compound & symmetry & case & method & remark & result \\
\hline
Ni$_2$PtF$_8$(100) slab & C2/m, #12 & 9.2 Å thick film & GGA-PBEsol & not the ground state & surface IP 6.86 eV \\
BaBi$_2$F$_{12}$ & P$\bar{1}$, #2 & 2D sheet, 1-layer-thick film & PBEsol+D3(BJ) & - & surface IP 10.26 eV \\
InAsO4·H2O & P-1 & (001) surface, ending in O over O and InH, from the bulk band edges & r²SCAN & - & surface IP 7.83 eV \\
Ga$_2$GeO$_5$(110) slab & Pnnm, #58 & terminated by 2 O over a half layer of Ga$_2$Ge$_2$O$_2$ and O, from the bulk band edges & HSE & - & surface IP 10.22 eV \\
BaMnFeF$_7$(10$\bar{2}$) slab & P2$_1$/c, #14 & - & r²SCAN+U & - & surface IP 6.55 eV \\
Sr2CuFeO3S & P4/nmm & (001) surface, ending in O over Sr, from the bulk band edges & HSE & - & surface IP 3.41 eV \\
GeTe2 & C2/c & (001) surface, 20.1 Å film & AM05 & - & surface IP 5.15 eV \\
SrMg$_2$Bi$_2$(110) slab & C2/m, #12 & 9.0 Å thick film & HISS & - & surface IP 4.78 eV \\
WSTe & - & 2D sheet, bilayer, 0° twist, S atop W & LDA & doubtful & IP 3.39 eV \\
Cu$_2$CdSiTeS$_3$(11$\bar{1}$) slab & Cm, #8 & terminated by a half layer of Cd over S, from the bulk band edges & HSE & - & surface IP 5.59 eV \\
Cr1 F8 In2 Ti1 ($\bar{1}$11) surface & P$\bar{1}$, no. 2 & F-terminated, with F and F beneath, from the bulk band edges & HSE & - & surface IP 5.51 eV \\
AcAt$_3$ & - & (0001) slab, approx. thickness 12 Å, I instead of the outermost At & r²SCAN & - & IP 5.86 eV \\
Sc$_6$IrO$_{12}$(0001) slab & R$\bar{3}$, #148 & terminated by 3 O over 3 O and 3 Sc, from the bulk band edges & r²SCAN & - & surface IP 6.47 eV \\
green phase BaY$_2$CuO$_5$(001) slab & - & terminated by Ba over O, from the bulk band edges & HSE & - & surface IP 4.84 eV \\
Ca$_2$VO$_4$(010) slab & Pbam, #55 & terminated by CaO over O, from the bulk band edges & HSE & - & surface IP 4.34 eV \\
Ba$_2$Ru$_7$O$_{18}$(010) slab & P$\bar{1}$, #2 & terminated by a half layer of RuO$_2$ over O, from the bulk band edges & r²SCAN & - & surface IP 5.58 eV \\
Ba$_2$ZnMoO$_6$(100) slab & Fm$\bar{3}$m, #225 & terminated by O over 2 Ba, from the bulk band edges & HSE & - & surface IP 4.82 eV \\
CoSc$_7$Cl$_{12}$(10$\bar{1}$0) slab & R$\bar{3}$, #148 & terminated by Cl over Cl, a half layer of Sc$_2$Cl$_2$, ScCl, Cl, ScCl and CoSc, from the bulk band edges & r²SCAN & - & surface IP 4.17 eV \\
SrTaF7 & P21/m & (10-1) surface, ending in F over 2 F, F, Ta, Sr and 2 F, from the bulk band edges & HSE & - & surface IP 11.06 eV \\
Ba$_2$HfTe$_2$S$_2$(100) slab & I4/mmm, #139 & terminated by Ba$_2$HfTe$_2$S$_2$ over Ba$_2$HfTe$_2$S$_2$, from the bulk band edges & HSE & - & surface IP 4.86 eV \\
CaIn$_2$HfO$_6$(10$\bar{1}$4) slab & R3, #146 & terminated by O over O and O, from the bulk band edges & r²SCAN & - & surface IP 7.32 eV \\
ordered Ba$_{0.5}$Ca$_{0.5}$As(10$\bar{1}$0) slab & P$\bar{6}$m2, #187 & terminated by Ca over 2 As, from the bulk band edges & r²SCAN+rVV10 & - & surface IP 2.46 eV \\
Ca$_5$P$_8$(131) slab & C2/m, #12 & - & r²SCAN+rVV10 & - & surface IP 4.40 eV \\
ZnInGeAs3 & Cm & (010) surface & r²SCAN & - & surface IP 5.10 eV \\
SrMgGe(101) slab & Pnma, #62 & terminated by SrGe over Sr, from the bulk band edges & r²SCAN & - & surface IP 2.54 eV \\
InGa2AlO6 & C2/c & (001) surface, ending in O over 2 O, from the bulk band edges & r²SCAN & - & surface IP 7.40 eV \\
ordered AgIn$_{0.5}$Ga$_{0.5}$TeSe(110) slab & C2, #5 & terminated by Se over Ga, from the bulk band edges & HSE & - & surface IP 5.84 eV \\
ZrS(103) slab & I4$_1$md, #109 & terminated by Zr over ZrS, from the bulk band edges & HSE & - & surface IP 3.81 eV \\
In$_2$SnTe(101) slab & I$\bar{4}$2d, #122 & terminated by a half layer of In over Te, from the bulk band edges & HSE & - & surface IP 4.93 eV \\
chalcopyrite CdSnSb$_2$(110) slab & - & 9.2 Å thick film & SCAN+rVV10 & - & surface IP 4.72 eV \\
YAg$_3$P$_2$S$_8$(100) slab & C2/c, #15 & terminated by S over Ag, S and S, from the bulk band edges & HSE & - & surface IP 6.49 eV \\
Cs$_3$GaSb$_2$(110) slab & Immm, #71 & - & r²SCAN & - & surface IP 2.19 eV \\